First-principles data

amorphous hafnium yttrium tantalum oxide (Y/(Hf+Y+Ta) = 0.36, Ta/(Hf+Y+Ta) = 0.2)
functional: r2SCAN+rVV10
remark: a learned potential made the glass
density: 7.755 g/cm³
Young's modulus: 127.130 GPa
mean coordination of the cations: 6.446
mean bond length: 2.165 Å
formation energy: -3.644 eV/atom

Al4CS2O2 (space group No. 36)
functional: HSE06
density: 2.443 g/cm³
mean distance to the nearest neighbour: 1.910 Å
lattice constant a: 6.329 Å
lattice constant b: 9.446 Å
lattice constant c: 9.827 Å
mean distance from O to its 3 nearest neighbours: 1.829 Å

a-Se-Te-Ge (39 at.% Te and 22 at.% Ge, balance Se)
functional: r2SCAN+rVV10
remark: a learned potential made the glass
density: 4.82 g/cm³

Sc2Ti2O7 (space group Fd-3m)
functional: r2SCAN
density: 4.20 g/cm³
cohesive energy: 6.88 eV/atom

amorphous tin indium silicon gallium oxide (In/(Sn+In+Si+Ga) = 0.18, Si/(Sn+In+Si+Ga) = 0.18, Ga/(Sn+In+Si+Ga) = 0.14)
functional: r2SCAN+rVV10
remark: a learned potential made the glass
density: 5.76 g/cm³

ordered CaMg0.5Zn0.5 (space group No. 63)
functional: r2SCAN
density: 2.52 g/cm³
energy above competing phases: 11 meV/atom
cohesive energy: 2.00 eV/atom
states at Fermi level: 0.71 per eV per atom

MgNb (space group Cmme)
functional: r2SCAN
density: 4.93 g/cm³
energy above competing phases: 53 meV/atom
cohesive energy: 4.02 eV/atom
states at Fermi level: 0.76 per eV per atom

NbS4 (space group No. 66), no spin
functional: r2SCAN+rVV10
density: 3.29 g/cm³
cohesive energy: 4.54 eV/atom
states at Fermi level: 0.078 per eV per atom
experiment: NbS4 (amorphous): density 3.38 g/cm³ (mechanochemically prepared powder, gas pycnometry)

KPt2Sn (space group P63/mmc)
functional: r2SCAN
density: 8.42 g/cm³
cohesive energy: 4.25 eV/atom
states at Fermi level: 0.351 per eV per atom

LiMg2B4 (space group No. 166)
functional: rev-vdW-DF2
density: 2.14 g/cm³
energy above competing phases: 85 meV/atom
states at Fermi level: 0.29 per eV per atom

Na2RuBr6 (space group No. 148)
functional: r2SCAN+rVV10
density: 4.251 g/cm³
mean distance to the nearest neighbour: 2.587 Å
lattice constant a: 6.977 Å
lattice constant c: 17.41 Å
mean distance from the Na site to its 6 nearest neighbours: 2.930 Å

a-Te-Sb-As (38 at.% Sb and 22 at.% As, balance Te)
functional: r2SCAN+rVV10
remark: a learned potential made the glass
density: 5.81 g/cm³

Sc3TeS (space group No. 11)
functional: r2SCAN
density: 4.61 g/cm³
energy above competing phases: 95 meV/atom
cohesive energy: 4.76 eV/atom
states at Fermi level: 0.66 per eV per atom

Ga5Sb3S (space group P63/mcm)
functional: r2SCAN
density: 6.125 g/cm³
mean distance to the nearest neighbour: 2.783 Å
lattice constant a: 8.106 Å
lattice constant c: 7.107 Å
mean distance from the Ga site to its first shell of neighbours: 3.006 Å

amorphous silicon titanium boron germanium oxide (Ti/(Si+Ti+B+Ge) = 0.25, B/(Si+Ti+B+Ge) = 0.14, Ge/(Si+Ti+B+Ge) = 0.09)
functional: r2SCAN+rVV10
remark: a learned potential made the glass
density: 2.631 g/cm³
Young's modulus: 58.901 GPa
mean coordination of the cations: 4.029
mean bond length: 1.669 Å
formation energy: -2.869 eV/atom

amorphous aluminum silicon magnesium strontium oxide (Si/(Al+Si+Mg+Sr) = 0.26, Mg/(Al+Si+Mg+Sr) = 0.19, Sr/(Al+Si+Mg+Sr) = 0.14)
functional: r2SCAN+rVV10
remark: a learned potential made the glass
density: 3.088 g/cm³
Young's modulus: 90.0 GPa
mean coordination of the cations: 4.61
mean bond length: 1.963 Å
formation energy: -3.15 eV/atom

a-SiLaON (23.4 at.% Si, 13.8 at.% La, 53.4 at.% O and 9.4 at.% N)
functional: a learned potential
density: 4.101 g/cm³
number density: 69.446 atoms/nm³
mean coordination of the cations: 5.180

Ti2GeWN6 (space group No. 14)
functional: r2SCAN
density: 5.93 g/cm³
cohesive energy: 5.96 eV/atom
states at Fermi level: 0.12 per eV per atom

antiperovskite Lu3InN (space group Pm-3m)
functional: r2SCAN
density: 10.75 g/cm³
energy above competing phases: -67 meV/atom
cohesive energy: 5.18 eV/atom
states at Fermi level: 0.37 per eV per atom

RbLiCdSe2 (space group No. 119)
functional: r2SCAN
density: 4.432 g/cm³
mean distance to the nearest neighbour: 2.872 Å
lattice constant a: 4.343 Å
lattice constant c: 14.41 Å
mean distance from the Se site to its 4 nearest neighbours: 2.666 Å

a-Te-As-Sb-Se (24 at.% As, 24 at.% Sb and 23 at.% Se, balance Te)
functional: r2SCAN+rVV10
remark: a learned potential made the glass
density: 5.38 g/cm³

Th4Pd15Cd (space group No. 123)
functional: r2SCAN
density: 12.19 g/cm³
energy above competing phases: 1 meV/atom
cohesive energy: 5.16 eV/atom
states at Fermi level: 0.16 per eV per atom

AgAlTi2O6 (space group No. 148)
functional: r2SCAN
density: 4.95 g/cm³
energy above competing phases: 89 meV/atom
cohesive energy: 6.07 eV/atom

CsAsOF2 (space group No. 19)
functional: r2SCAN
density: 4.17 g/cm³
energy above competing phases: 12 meV/atom
cohesive energy: 3.86 eV/atom